First-principles data

With r2SCAN meta-GGA, we obtain for TaMoN (1 1 0) (#129) (6.5-Å-thick slab) a density of states within about 0.2 eV of the Fermi level of 0.495 states/eV per atom. Calculations on GeSbTe3 (P21/m) (at 1 GPa) with HSE06 hybrid DFT (remark: doubtful) yield a density of states within about 0.2 eV of the Fermi level of 0.468 states/eV per atom.